1. UNi2In in #225, +3.6% biaxial (001) strain at constant perpendicular cell length: HISS density of states within about 0.2 eV of the Fermi energy 0.718 states/eV per atom, Fermi velocity averaged over the Fermi surface 3.818 10⁵ m/s, strain energy 38.37 meV per atom, average in-plane normal stress (+ tensile, − compressive) 9.184 GPa
2. Cu5Fe in #65: OFR2 density of states within about 0.2 eV of the Fermi energy 0.568 states/eV per atom, electron spin polarization in an energy window around E_F -50.47 %, maximum local spin moment 2.789 μB
3. WPBi in #139: SCAN+rVV10 density of states within about 0.2 eV of the Fermi energy 0.476 states/eV per atom
4. Nb2Al in I4/mmm: DFT-PBEsol density of states within about 0.2 eV of the Fermi energy 1.041 states/eV per atom, Fermi velocity averaged over the Fermi surface 2.857 10⁵ m/s